First-principles data

formula, space group, case, method, result
HfIr3Sc2(110) slab, P4/mmm, 4.4-Å-thick slab, PET-MAD-S 1.6 (machine-learned potential), surface energy σ 1.9 J m⁻²
Ti3C2O, C2/m, -, r2SCAN, position of the reflectivity dip 560 nm; reflectance at the dip 27 %
AsAu2Ba2Bi, P-6m2, -, r2SCAN+rVV10, interband part of Im ε(ω) at a photon energy of 0.5 eV 2.1; interband part of Im ε(ω) at a photon energy of 0.75 eV 5.6; interband part of Im ε(ω) at a photon energy of 1 eV 13; interband part of Im ε(ω) at a photon energy of 1.25 eV 11; interband part of Im ε(ω) at a photon energy of 1.5 eV 9.5; interband part of Im ε(ω) at a photon energy of 2 eV 19
BiGaHf4, I422, -, r2SCAN, absorption cross section per unit volume of a small sphere in water from 400 to 700 nm 13 μm²/μm³; absorption cross section per unit volume of a small sphere in water from 700 to 1350 nm 5.4 μm²/μm³